Computed values

According to HSE, CaMg2N2O8 (space group P-3) has a heat of formation of -1.30 eV/atom. At the r2SCAN+U level, NaCrPuO₆ (space group C2/c) shows a heat of formation of -2.30 eV/atom. At the r²SCAN level, W3Pd (space group Pm-3n) shows a heat of formation of 0.24 eV/atom. At the r²SCAN level, PdGa₆Al (space group C2/m) shows a heat of formation of -0.12 eV/atom. According to r²SCAN, YNiSn₃ (space group I4mm) has a heat of formation of -0.32 eV/atom. According to r²SCAN, CaLaN4 (space group I41/amd) has a heat of formation of -0.79 eV/atom. At the r²SCAN level, La₈Co₃Rh (space group Cm) shows a heat of formation of -0.06 eV/atom. According to r²SCAN, CrRh₂O₆ (space group P4₂/mnm) has a heat of formation of -1.37 eV/atom. According to r²SCAN, RuAlCo (space group Pmm2) (remark: not the ground state) has a heat of formation of -0.33 eV/atom. According to r2SCAN+rVV10, ilmenite TiSnO₃ has a heat of formation of -2.59 eV/atom. At the PET-OMat-S (machine-learned potential) level, BaCa₃S₄ (space group Cmmm) (Imma order) shows a heat of formation of -2.08 eV/atom. According to r²SCAN, ZnSiAs2 (space group R3m) has a heat of formation of -0.17 eV/atom. Experimentally, ZnSiAs2 (I-42d) has a formation enthalpy of -0.241 eV/atom. According to r²SCAN, Hf2Cu3Ga (space group Fmmm) has a heat of formation of -0.25 eV/atom. According to GGA-PBEsol, Ba₄Bi₃ (space group I4̄3d) has a heat of formation of -0.97 eV/atom. At the r2SCAN+D3(BJ) level, TaW₃Se₇Te (space group P3m1) shows a heat of formation of -0.59 eV/atom. At the r²SCAN level, Fe₃Mo₃Ge₂ (space group R32) shows a heat of formation of 0.13 eV/atom. According to r²SCAN, CaLaZnSi₃ (space group Fmmm) has a heat of formation of -0.63 eV/atom. At the HSE level, GeAsTe₃ (space group R3̄) shows a heat of formation of -0.02 eV/atom. At the LDA level, B5N4As (space group I-4) shows a heat of formation of -0.82 eV/atom. According to r2SCAN+rVV10, Ge2PtSe2Te2 (space group C2/m) (remark: doubtful: it includes the strain energy of another functional's geometry) has a heat of formation of -0.29 eV/atom. At the r²SCAN level, Cd₂Al₂SiGeO₈F₂ (space group C2) shows a heat of formation of -2.61 eV/atom. According to LDA, KCN (space group R3m) has a heat of formation of -0.25 eV/atom. When KCN (Fm-3m) is measured, the formation enthalpy is -113 kJ/mol (298 K). According to SevenNet-0 (machine-learned potential), Au₂B (space group P6₃/mmc) (remark: doubtful: it relaxed to a cell whose proportions differ from the given one's by over 8%) has a heat of formation of 0.59 eV/atom. At the r²SCAN level, BaYAgS₃ (space group Cmcm) shows a heat of formation of -1.91 eV/atom. At the r2SCAN-L level, CsKLi₂Te₂ (space group P3̄m1) (remark: doubtful: the cell isn't fully relaxed) shows a heat of formation of -1.16 eV/atom. At the r2SCAN+rVV10 level, C₁₈H₈O₂S₂ (space group P2₁/c) shows a heat of formation of -0.02 eV/atom. According to PET-OMat-S (machine-learned potential), TiAu₂Cd (space group Fm3̄m) has a heat of formation of -0.31 eV/atom. According to r²SCAN, Hg3SeS2 (space group C2) has a heat of formation of -0.24 eV/atom. According to r2SCAN+rVV10+SOC, ZrAu₂Ga (space group Fm3̄m) (remark: doubtful: it includes the strain energy of another functional's geometry) has a heat of formation of -0.49 eV/atom. At the r²SCAN level, V₆Mo₃Cr (space group P2₁/m) shows a heat of formation of -0.06 eV/atom. At the BEEF-vdW level, MgSnS3 (space group R-3) (remark: doubtful: it includes the strain energy of another functional's geometry) shows a heat of formation of -0.81 eV/atom. According to GGA-PBEsol, Rb₃K₂LiBi₂ (space group R3̄m) has a heat of formation of -0.39 eV/atom.